DFT results

formula & symmetry & method & atomic volume [Å³/atom] \\
\hline
La$_{2}$Rh$_{2}$Ge$_{3}$ & Cmcm & r2SCAN & 20.6 \\